Computed values

r2SCAN gives the (100) facet of ditantalum silicide (space group I4/mcm) (top layer half a layer of Ta, then Ta) a workfunction of 4.08 eV.
r2SCAN predicts that the (10-11) facet of Ti3NbAl2C2 (space group P3m1) (top layer Al, then Ti and C) has a workfunction of 4.10 eV.
HSE06 gives the (010) facet of Ba2Ir2BGe2 (space group C2/m) (6.4 Å film) a workfunction of 3.09 eV.
r2SCAN gives the (103) facet of HfTi2N2 (space group Immm) a workfunction of 3.23 eV.
r2SCAN+SOC gives the (11-20) facet of Ti4InSnC2 (space group P-6m2) (7.8 Å film) a workfunction of 3.56 eV.
r2SCAN predicts that the (100) facet of Sc2Nb3Si4 (space group Pnma) (top layer Nb3Si2, then Si) has a workfunction of 4.23 eV.
r2SCAN gives the (211) surface of Hf3Al2 (space group P42/mnm) a workfunction of 3.96 eV.
PBEsol gives the (101) surface of IrIn2 (space group I4/mcm) (12.8 Å film) a workfunction of 4.46 eV.
r2SCAN gives the (001) surface of marcasite-type RuSb2 (space group Pnnm) (ending in RuSb2 over RuSb2) a workfunction of 4.39 eV.
r2SCAN gives the (20-1) facet of NiZr2S4 (space group C2/m) a workfunction of 4.95 eV.
HSE06 gives the (001) surface of PtCu6 (space group I4/mmm) (11.4 Å film) a workfunction of 4.22 eV.
r2SCAN predicts that the (001) facet of Y3Ni2Ga9 (space group Immm) (no spin) has a workfunction of 3.59 eV.
r2SCAN predicts that the (221) facet of beta1-trinickel silicide (no spin) has a workfunction of 4.72 eV.
r2SCAN predicts that the (041) surface of BaVN2 (space group Cmce) (ending in Ba over half a plane of N and 2 N) has a workfunction of 1.94 eV.
r2SCAN gives the (001) facet of LaNi4Sn (space group Cmmm) (top layer Ni2Sn, then LaNi2) a workfunction of 4.73 eV.
r2SCAN gives the (001) facet of LaRu2GeP (space group I4mm) (top layer Ge, then 2 Ru) a workfunction of 4.85 eV.
r2SCAN gives the (110) facet of Ti4MoC4 (space group I4/m) (top layer half a layer of Mo, then TiC) a workfunction of 3.24 eV.